{"formula": "IrNiSn4", "sg": "P4/mmm, No. 123", "xc": "PBEsol+DMFT", "Sommerfeld parameter γ [mJ/(mol K²)]": 5.394}
{"formula": "SrMg2ZnSi", "sg": "I4mm", "xc": "r²SCAN", "hull distance [meV per atom]": 13, "cohesive energy of the solid [eV/atom]": 2.59, "electronic density of states at the Fermi level N(EF) [per eV per atom]": 0.30, "band value of the electronic specific heat coefficient [mJ/(mol K²)]": 3.55, "density ρ [g cm⁻³]": 3.30}
{"formula": "AlNiTm", "sg": "P-62m, No. 189", "xc": "r²SCAN", "hull distance [meV per atom]": 9, "electronic density of states at the Fermi level N(EF) [per eV per atom]": 0.70, "band value of the electronic specific heat coefficient [mJ/(mol K²)]": 4.98, "density ρ [g cm⁻³]": 8.16}
{"formula": "O12PtSc6", "sg": "R-3, No. 148", "xc": "r²SCAN", "hull distance [meV per atom]": 73, "cohesive energy of the solid [eV/atom]": 6.45, "electronic density of states at the Fermi level N(EF) [per eV per atom]": 0.18, "band value of the electronic specific heat coefficient [mJ/(mol K²)]": 8.2, "density ρ [g cm⁻³]": 5.06, "SOC-corrected formation energy [eV/atom]": -3.098}
{"formula": "WC-type MoN", "sg": "P-6m2", "xc": "PBEsol+DMFT", "Sommerfeld parameter γ [mJ/(mol K²)]": 3.012}
{"formula": "NiSn", "sg": "Cmcm, No. 63", "xc": "PBEsol+DMFT", "Sommerfeld parameter γ [mJ/(mol K²)]": 2.650}
{"formula": "HfGeO4", "sg": "Cmmm", "xc": "PET-OMAD-S (machine-learned potential)", "frequency of the lowest Γ-point optical mode (negative values denote imaginary frequencies) [cm-1]": 113.8, "directionally averaged linear coefficient of thermal expansion (CTE) at 300 K [ppm/K]": 3.791, "overall Grueneisen parameter (T = 300 K)": 0.871, "molar heat capacity at constant pressure and 300 K [J/(mol K)]": 113.22, "entropy at 298.15 K [J/(mol K)]": 110.88}
{"formula": "YMoN3", "sg": "Pmc21", "xc": "r²SCAN", "phonon contribution to the entropy (T = 50 K) [J/(mol K)]": 5.5, "phonon contribution to the entropy (T = 100 K) [J/(mol K)]": 23.0, "phonon contribution to the entropy (T = 200 K) [J/(mol K)]": 62.0, "phonon contribution to the entropy (T = 298 K) [J/(mol K)]": 95.0, "phonon contribution to the entropy (T = 600 K) [J/(mol K)]": 168.0, "phonon contribution to the entropy (T = 1000 K) [J/(mol K)]": 228.0}
{"formula": "As2Sr", "sg": "P2_1/m, No. 11", "xc": "r²SCAN+rVV10", "hull distance [meV per atom]": 23, "cohesive energy of the solid [eV/atom]": 3.61, "electronic density of states at the Fermi level N(EF) [per eV per atom]": 0.05, "band value of the electronic specific heat coefficient [mJ/(mol K²)]": 0.36, "density ρ [g cm⁻³]": 5.16}
{"formula": "N4Sc3Zr2", "sg": "C2/m, No. 12", "xc": "r²SCAN", "hull distance [meV per atom]": 65, "cohesive energy of the solid [eV/atom]": 6.60, "electronic density of states at the Fermi level N(EF) [per eV per atom]": 0.29, "band value of the electronic specific heat coefficient [mJ/(mol K²)]": 6.03, "density ρ [g cm⁻³]": 5.27}
{"formula": "As2Na2OTi2", "sg": "I4/mmm, No. 139", "xc": "r²SCAN", "phonon contribution to the entropy (T = 50 K) [J/(mol K)]": 14.0, "phonon contribution to the entropy (T = 100 K) [J/(mol K)]": 60.2, "phonon contribution to the entropy (T = 200 K) [J/(mol K)]": 144.9, "phonon contribution to the entropy (T = 298 K) [J/(mol K)]": 205.1, "phonon contribution to the entropy (T = 600 K) [J/(mol K)]": 320.6, "phonon contribution to the entropy (T = 1000 K) [J/(mol K)]": 408.1}
{"formula": "palladium(II) selenite (PdSeO3)", "sg": "C2/m, No. 12", "xc": "r²SCAN+rVV10", "CV at 50 K [J/(mol K)]": 20.5, "CV at 100 K [J/(mol K)]": 45.0, "CV at 200 K [J/(mol K)]": 76.0, "CV at 298 K [J/(mol K)]": 94.0, "CV at 600 K [J/(mol K)]": 114.5, "CV at 1000 K [J/(mol K)]": 121.0}
{"formula": "IrNb2Ru5", "sg": "Pbam, No. 55", "xc": "r²SCAN", "hull distance [meV per atom]": 27, "cohesive energy of the solid [eV/atom]": 6.69, "electronic density of states at the Fermi level N(EF) [per eV per atom]": 0.99, "band value of the electronic specific heat coefficient [mJ/(mol K²)]": 18.56, "density ρ [g cm⁻³]": 12.6, "SOC-corrected formation energy [eV/atom]": -0.255}
{"formula": "Y2InBi", "sg": "Cmcm", "xc": "r²SCAN+rVV10", "hull distance [meV per atom]": 23, "cohesive energy of the solid [eV/atom]": 4.34, "electronic density of states at the Fermi level N(EF) [per eV per atom]": 0.48, "band value of the electronic specific heat coefficient [mJ/(mol K²)]": 4.56, "density ρ [g cm⁻³]": 7.01, "SOC-corrected formation energy [eV/atom]": -0.859}
{"formula": "AlF6InMg", "sg": "P312, No. 149", "xc": "r²SCAN", "phonon contribution to the entropy (T = 50 K) [J/(mol K)]": 31.5, "phonon contribution to the entropy (T = 100 K) [J/(mol K)]": 75.6, "phonon contribution to the entropy (T = 200 K) [J/(mol K)]": 156.6, "phonon contribution to the entropy (T = 298 K) [J/(mol K)]": 223.2, "phonon contribution to the entropy (T = 600 K) [J/(mol K)]": 362.7, "phonon contribution to the entropy (T = 1000 K) [J/(mol K)]": 473.4}
{"formula": "C4NV5", "sg": "R-3m, No. 166", "xc": "PBEsol+DMFT", "Sommerfeld parameter γ [mJ/(mol K²)]": 21.43}
{"formula": "PtTa", "sg": "Pmma, No. 51", "xc": "r²SCAN", "hull distance [meV per atom]": 22, "cohesive energy of the solid [eV/atom]": 7.49, "electronic density of states at the Fermi level N(EF) [per eV per atom]": 0.46, "band value of the electronic specific heat coefficient [mJ/(mol K²)]": 2.18, "density ρ [g cm⁻³]": 19.24, "SOC-corrected formation energy [eV/atom]": -0.668}
{"formula": "CrRu4Ta5", "sg": "P4/mmm, No. 123", "xc": "r²SCAN", "hull distance [meV per atom]": 44, "cohesive energy of the solid [eV/atom]": 7.17, "electronic density of states at the Fermi level N(EF) [per eV per atom]": 0.42, "band value of the electronic specific heat coefficient [mJ/(mol K²)]": 9.9, "density ρ [g cm⁻³]": 14.54, "SOC-corrected formation energy [eV/atom]": -0.338}
{"formula": "DyFe5P3", "sg": "Pnma, No. 62", "xc": "r²SCAN", "hull distance [meV per atom]": 13, "electronic density of states at the Fermi level N(EF) [per eV per atom]": 0.46, "band value of the electronic specific heat coefficient [mJ/(mol K²)]": 9.81, "density ρ [g cm⁻³]": 7.44, "M_tot (excl. 4f) [μB per formula unit]": 0.00}
{"formula": "Re2Se5TeV", "sg": "Cm, No. 8", "xc": "PBEsol+DMFT", "Sommerfeld parameter γ [mJ/(mol K²)]": 13.329}
{"formula": "glassy (SnO2)0.658(Al2O3)0.268(In2O3)0.074", "xc": "r²SCAN+rVV10", "remark": "a learned potential made the glass", "phonon contribution to the entropy at 300 K [k_B per atom]": 2.08, "zero-point energy (ZPE) [meV per atom]": 76.2}
{"formula": "Fe15Ti2Y2", "sg": "R-3m, No. 166", "xc": "r²SCAN", "hull distance [meV per atom]": 27, "cohesive energy of the solid [eV/atom]": 4.66, "electronic density of states at the Fermi level N(EF) [per eV per atom]": 0.47, "band value of the electronic specific heat coefficient [mJ/(mol K²)]": 21.1, "density ρ [g cm⁻³]": 6.86}
{"formula": "iron hemiboride (Fe2B)", "sg": "I4/mcm, No. 140", "case": "-2.4% isotropic strain within the (001) plane", "xc": "PBEsol+DMFT", "Sommerfeld parameter γ [mJ/(mol K²)]": 24.954, "observed": "unstrained Fe2B (I4/mcm): Sommerfeld coefficient = 10.641 mJ/(mol K²)"}
{"formula": "Cr5CsSe8", "sg": "C2/m, No. 12", "xc": "r²SCAN", "phonon contribution to the entropy (T = 50 K) [J/(mol K)]": 50, "phonon contribution to the entropy (T = 100 K) [J/(mol K)]": 161, "phonon contribution to the entropy (T = 200 K) [J/(mol K)]": 347, "phonon contribution to the entropy (T = 298 K) [J/(mol K)]": 473, "phonon contribution to the entropy (T = 600 K) [J/(mol K)]": 710, "phonon contribution to the entropy (T = 1000 K) [J/(mol K)]": 886}